First-principles data

Formula, Space group, Method, Remark, Result
Rb1 Rh1 S2, #166, DFT-r2SCAN, -, unit cell volume (hexagonal axes) 253.0 Å³; number of atoms in the cell 12
Mg3 O4 Zn1, #15, MACE-MPA-0 (machine-learned potential), -, unit cell volume 312.2 Å³; number of atoms in the cell 32
O6 Si2 Sn1, #5, AM05, -, unit cell volume (Z = 2) 246.1 Å³; volume per atom 13.67 Å³
MgZn3Te4, P-43m, DFT-r2SCAN, -, unit cell volume (8 atoms) 238.8 Å³; volume per atom 29.85 Å³
Ca1 Cr1 Mn1 P2, #119, MACE-MPA-0 (machine-learned potential), doubtful: it relaxed to a cell whose proportions differ from the given one's by over 8%, unit cell volume 157.7 Å³; number of formula units Z 2; volume per atom 15.77 Å³
V4WC4P, R-3m, mBEEF, -, unit cell volume (hexagonal axes) 301.5 Å³; number of atoms in the cell 30
Hg6 Nb6 O19 Se2, #141, DFT-r2SCAN, -, unit cell volume (Z = 4) 1837 Å³
B6 Ti1 V2, #191, DFT-r2SCAN, -, unit cell volume 71.91 Å³; number of atoms in the cell 9
Al3 Pu1, #221, PET-OMat-S (machine-learned potential), -, unit cell volume 77.15 Å³; number of atoms in the cell 4; volume per atom 19.29 Å³
O3-NaScO2, -, DFT-PBEsol, -, unit cell volume (hexagonal axes) 139.5 Å³; number of formula units Z 3
TaTi3Ge2Si6, C2, DFT-PBE, -, unit cell volume 353.9 Å³; number of atoms in the cell 24; volume per atom 14.74 Å³
Na2 O7 Sr1 Ta2, #139, DFT-r2SCAN, -, unit cell volume 319.4 Å³; number of formula units Z 2